Simulation summary

triclinic Li2InGaSe2Te2 in P1, triclinic was studied in PBEsol, where its conventional cell volume equals 439.1 Å³ and its number of formula units Z equals 2.
Within r²SCAN, K2SCl4Br2 in I4/mmm is found to have a conventional cell volume of 491.9 Å³ and a number of formula units Z of 2.
NiMn in R-3m was studied in LDA, where its conventional cell volume (hexagonal axes, 12 atoms) equals 120.3 Å³ and its volume per atom equals 10.02 Å³.
monoclinic CdZnCl4 in C2/m, monoclinic was studied in PBE+D3(BJ), where its conventional cell volume equals 277.2 Å³, its number of formula units Z equals 2 and its volume per atom equals 23.10 Å³.
Within PET-OMat-S (machine-learned potential), rhombohedral TiTaC in R3m, rhombohedral is found to have a conventional cell volume (hexagonal axes) of 122.7 Å³ and a number of atoms in the cell of 9.
Within r²SCAN, SrHfO3 in Cmcm is found to have a conventional cell volume (40 atoms) of 543.6 Å³.
Within r2SCAN+rVV10, tetragonal Li2SrAl2O2N2 in P42/m, tetragonal is found to have a conventional cell volume of 198.7 Å³ and a number of formula units Z of 2.
tetragonal Sn2Cd2S3Te in P4mm, tetragonal was studied in r²SCAN, where its conventional cell volume equals 203.0 Å³ and its number of atoms in the cell equals 8.
monoclinic Ni5S5O3 in Cm, monoclinic was studied in r²SCAN, where its conventional cell volume (Z = 2) equals 341.8 Å³ and its volume per atom equals 13.15 Å³.
Within MACE-MPA-0 (machine-learned potential), tetragonal ordered AlP0.25As0.75 in I-42m, tetragonal is found to have a conventional cell volume (16 atoms) of 362.6 Å³ and a volume per atom of 22.66 Å³.
cubic Laves phase LaRh2 was studied in r²SCAN, where its conventional cell volume (24 atoms) equals 447.8 Å³.
orthorhombic FeAlO3 was studied in r2SCAN+U, where its conventional cell volume (40 atoms) equals 395.6 Å³.